Computed values

Calculations on PdPt4Zn [No. 2] with DFT (r2SCAN) yield a mean net atomic charge of Pd from Bader analysis of 0.12 e, a mean net atomic charge of Pt from Bader analysis of -0.21 e and a mean net atomic charge of Zn from Bader analysis of 0.74 e.

Calculations on Y4Au9Al13 [P-6m2] with DFT (r2SCAN) yield a mean net atomic charge of Y from Bader analysis of 1.76 e, a mean net atomic charge of Au from Bader analysis of -3.20 e and a mean net atomic charge of Al from Bader analysis of 1.68 e.

With DFT (r2SCAN), we obtain for Hf2CuAu [P4mm] a mean net atomic charge of Cu from Bader analysis of -0.53 e and a mean net atomic charge of Au from Bader analysis of -1.22 e.

Calculations on Magnéli phase O11Ti6 with r2SCAN+U yield a mean net atomic charge of Ti from Bader analysis of 2.29 e and a mean net atomic charge of O from Bader analysis of -1.25 e.

With DFT (r2SCAN), we obtain for MgHfGa6 [P4/mmm] a mean net atomic charge of Mg from Bader analysis of 1.61 e, a mean net atomic charge of Hf from Bader analysis of 1.31 e and a mean net atomic charge of Ga from Bader analysis of -0.49 e.

Calculations on ScHf4Zn5 [P4/mmm] with DFT (r2SCAN) yield a mean net atomic charge of Sc from Bader analysis of 1.43 e, a mean net atomic charge of Hf from Bader analysis of 1.06 e and a mean net atomic charge of Zn from Bader analysis of -1.14 e.

With DFT (r2SCAN), we obtain for Nb7Rh [No. 166] a mean net atomic charge of Nb from Bader analysis of 0.20 e and a mean net atomic charge of Rh from Bader analysis of -1.38 e.

With DFT (r2SCAN), we obtain for ZrTiCS [P-3m1] a mean net atomic charge of Zr from Bader analysis of 1.81 e, a mean net atomic charge of Ti from Bader analysis of 1.65 e, a mean net atomic charge of C from Bader analysis of -2.11 e and a mean net atomic charge of S from Bader analysis of -1.35 e.

Calculations on CoFeP2Zr4 [No. 6] with DFT (r2SCAN) yield a mean net atomic charge of Zr from Bader analysis of 1.45 e, a mean net atomic charge of Fe from Bader analysis of -1.12 e, a mean net atomic charge of Co from Bader analysis of -1.36 e and a mean net atomic charge of P from Bader analysis of -1.67 e.

Calculations on SiO2 (silica) [No. 33] with DFT (r2SCAN) yield a mean net atomic charge of Si from Bader analysis of 3.37 e and a mean net atomic charge of O from Bader analysis of -1.68 e.

Calculations on GaMgSb [No. 62] with DFT (r2SCAN) yield a mean net atomic charge of Mg from Bader analysis of 1.55 e, a mean net atomic charge of Ga from Bader analysis of 0.08 e and a mean net atomic charge of Sb from Bader analysis of -1.63 e.

Calculations on CaSiO3 (calcium metasilicate) [No. 74] with DFT (r2SCAN) yield a mean net atomic charge of Ca from Bader analysis of 1.59 e, a mean net atomic charge of Si from Bader analysis of 3.35 e and a mean net atomic charge of O from Bader analysis of -1.65 e.